## CsClF2 [P63/mmc]
PET-MAD-S 1.6 (machine-learned potential) results
cell volume V (Z = 2): 239.6 Å³

## Nb3AlN2 [P63/mmc]
DFT (r2SCAN) results
unit-cell volume (12 atoms): 157.5 Å³

## Y2GaSn2 [C2/m]
HSEsol results
unit cell volume: 247.0 Å³
number of atoms in the cell: 10

## Ag2ZrBr6 [P-31c]
r2SCAN+rVV10 results
cell volume V: 509.8 Å³
number of formula units Z: 2

## Sn3C2Ge [P63mc]
DFT (PBEsol) results
volume of the unit cell (12 atoms): 234.5 Å³

## La[B(OH)4](SO4)·H2O [P-1]
r2SCAN+rVV10 results
unit cell volume: 353.5 Å³
number of atoms in the cell: 36

## KCu3S2 [R-3m]
MACE-MPA-0 (machine-learned potential) results
unit cell volume (hexagonal axes, 18 atoms): 338.7 Å³
volume per atom: 18.81 Å³

## B5PAsSb3 [R3m]
hybrid DFT (HSE06) results
conventional cell volume (hexagonal axes, 30 atoms): 471.9 Å³

## Zr10Cr3Ge [Ama2]
DFT (PBE) results
cell volume (56 atoms): 1152 Å³
volume per atom: 20.57 Å³

## C22H22N2O6 [P-1]
r2SCAN+rVV10 results
cell volume V (Z = 1): 463.3 Å³

## SrMg9Ag3 [C2/m]
DFT (r2SCAN) results
unit-cell volume: 576.2 Å³
number of atoms in the cell: 26

## Na2Fe2OS2 [I4/mmm]
WC results
unit-cell volume: 222.3 Å³
number of atoms in the cell: 14

## Ba3MoSe6 [C2/m]
PET-OMAD-S (machine-learned potential) results
cell volume V (20 atoms): 602.7 Å³
volume per atom: 30.13 Å³

## PbNiC2O6 [R-3m]
DFT (PBEsol) results
unit-cell volume (hexagonal axes, 30 atoms): 339.1 Å³
volume per atom: 11.30 Å³

## Na2H2NI [Pm]
DFT (PBEsol) results
unit-cell volume (Z = 1): 100.5 Å³
volume per atom: 16.75 Å³

## GaAlAsSb [P3m1]
DFT (PBEsol) results
conventional cell volume: 102.5 Å³
number of formula units Z: 1
volume per atom: 25.62 Å³